Crystal & Symmetry & Functional & Remark & Highest phonon wavenumber at q = 0 (without LO–TO splitting) [1/cm] \\
\hline
Co2In3 & P-3m1 & HSE06 & doubtful; without LO-TO splitting & 187 \\